Simulation summary

formula	symmetry	method	magnetic moment per atom [Bohr magnetons per atom]
In₂SiTe₅	P2₁/c	r²SCAN+rVV10	0.00
LiSrCeCl6	P-31c	r²SCAN+U	0.11
c-Hf₃N₄	-	r²SCAN	0.00
TlCoFeF6	P-1	r²SCAN+U	0.00
NaRuBiSbO6	R3	GGA-PBEsol	0.10
Sc4FeBi	C2/c	r²SCAN	0.14
Co2IrPt	R-3m	r²SCAN	1.22
LaCoSb₂	P4/nmm	r²SCAN+rVV10	0.00